First-principles data

compound, symmetry, functional, result
Al3 Ir2 Ru1 Sc3, "P-62m, #189", LDA, cell volume V (Z = 1) 143.3 Å³
B2 YAl, -, SevenNet-l3i5 (machine-learned potential), cell volume V (2 atoms) 46.88 Å³
I2 Sb1, "C2/m, #12", r2SCAN+D3(BJ), cell volume V 479.2 Å³; number of formula units Z 4
Al1 W3, "Immm, #71", MACE-MPA-0 (machine-learned potential), cell volume V (Z = 2) 125.4 Å³
Fe2As, P-62m, PET-OMat-S (machine-learned potential), cell volume V (Z = 3) 112.9 Å³
Al3 Hf3 Ir2 Ni1, "P-62m, #189", r2SCAN, cell volume V 147.9 Å³; number of atoms in the cell 9
K1 O10 V4, "Cmcm, #63", AM05, cell volume V 803.4 Å³; number of formula units Z 4
Ba1 Cs1 Nb1 O4, "P2_1/m, #11", r2SCAN+rVV10, cell volume V (14 atoms) 322.3 Å³
Bi2 Cu1 K1 S4, "Cmc2_1, #36", r2SCAN+rVV10, cell volume V (Z = 4) 773.1 Å³
Au1 Co1 O2, "P6_3/mmc, #194", PET-MAD-S 1.6 (machine-learned potential), cell volume V (Z = 2) 87.52 Å³
Hf1 S3 Sn1, "Pnma, #62", MACE-MPA-0 (machine-learned potential), cell volume V 494.4 Å³; number of formula units Z 4
In12 La3 Zr1, "P4/mmm, #123", r2SCAN, cell volume V (Z = 1) 413.9 Å³
ZrO2, Pbcn, PBE, cell volume V (12 atoms) 152.6 Å³
Ba1 Cu6 Si2, "Cmcm, #63", r2SCAN, cell volume V (Z = 4) 580.3 Å³
MgSnO3, Pnma, r2SCAN+D3(BJ)-ATM, cell volume V (Z = 4) 217.9 Å³
N3 Nb1 Ru1 Zr1, "P6_322, #182", HISS, cell volume V (12 atoms) 129.6 Å³; volume per atom 10.80 Å³